{"compound": "MgZr3Pt2PdAl2", "space_group": "No. 38", "method": "r2SCAN", "volume of the conventional unit cell [Å³]": 326.3, "number of atoms in the cell": 18}
{"compound": "Sc4Ni2In3Si", "space_group": "No. 26", "method": "r2SCAN", "volume of the unit cell (20 atoms) [Å³]": 382.8, "volume per atom [Å³]": 19.14}